Q: What does DFT-r2SCAN give for La4Cu3MoO12 (space group P21/m)?
A: The nearest neighbours (Cu–O) is 1.82 Å, the nearest neighbours (Mo–O) is 1.82 Å and the nearest neighbours (La–O) is 2.40 Å.

Task: estimate the DFT-r2SCAN result for Pd8Pt2Ga (space group C2/m).
Answer: nearest neighbours (Pd–Ga) 2.69 Å, nearest neighbours (Pd–Pd) 2.69 Å and nearest neighbours (Pt–Pt) 2.75 Å

Task: estimate the DFT-r2SCAN result for CaNi (space group Cmcm).
Answer: nearest neighbours (Ni–Ni) 2.23 Å and nearest neighbours (Ca–Ni) 2.86 Å

Task: estimate the DFT-r2SCAN result for Rh3Zn2Ga (space group Cmmm).
Answer: nearest neighbours (Rh–Ga) 2.55 Å and nearest neighbours (Rh–Zn) 2.58 Å

Q: What does DFT-r2SCAN give for MoMnFe (space group R-3m)?
A: The nearest neighbours (Fe–Fe) is 2.28 Å, the nearest neighbours (Mn–Mn) is 2.37 Å, the nearest neighbours (Mn–Fe) is 2.41 Å, the nearest neighbours (Mo–Fe) is 2.78 Å and the nearest neighbours (Mo–Mn) is 2.78 Å.

Q: What does r²SCAN+U give for Sr2NiSbO6 (space group I4/m)?
A: The nearest neighbours (Ni–O) is 1.91 Å, the nearest neighbours (Sb–O) is 1.96 Å and the nearest neighbours (Sr–O) is 2.59 Å.

Task: estimate the DFT-r2SCAN result for Zr2N2Se (space group P-3m1).
Answer: nearest neighbours (Zr–N) 2.15 Å and nearest neighbours (Zr–Se) 2.92 Å

Task: estimate the DFT-r2SCAN result for Ti2Mo (space group I4/mmm).
Answer: nearest neighbours (Ti–Mo) 2.70 Å

Task: estimate the r²SCAN+rVV10 result for NaLiReBr6 (space group P-31c).
Answer: nearest neighbours (Re–Br) 2.52 Å, nearest neighbours (Li–Br) 2.68 Å and nearest neighbours (Na–Br) 2.93 Å

Q: What does DFT-r2SCAN give for Hf2RhAu (space group C2/m)?
A: The nearest neighbours (Hf–Rh) is 2.70 Å and the nearest neighbours (Hf–Au) is 2.83 Å.

Task: estimate the r²SCAN+rVV10 result for CsPaSb2 (space group R-3m).
Answer: nearest neighbours (Pa–Sb) 3.06 Å and nearest neighbours (Cs–Sb) 3.85 Å

Q: What does DFT-r2SCAN give for Y2Ni2Si (space group C2/c)?
A: The nearest neighbours (Ni–Si) is 2.41 Å and the nearest neighbours (Y–Ni) is 2.84 Å.

Task: estimate the r²SCAN+U result for Li4Ni3Co3O12 (space group P-1).
Answer: nearest neighbours (Co–O) 1.85 Å, nearest neighbours (Ni–O) 1.87 Å and nearest neighbours (Li–O) 2.01 Å

Task: estimate the r²SCAN+rVV10 result for TlCoPaSe3 (space group Cmcm).
Answer: nearest neighbours (Co–Se) 2.42 Å, nearest neighbours (Pa–Se) 2.79 Å and nearest neighbours (Tl–Se) 3.27 Å

Task: estimate the DFT-r2SCAN result for Zr8C3ON4 (space group R-3m).
Answer: nearest neighbours (Zr–N) 2.26 Å, nearest neighbours (Zr–C) 2.30 Å and nearest neighbours (Zr–O) 2.37 Å

Task: estimate the DFT-r2SCAN result for Mg4Pd5Sn6 (space group R3m).
Answer: nearest neighbours (Mg–Pd) 2.68 Å and nearest neighbours (Pd–Sn) 2.69 Å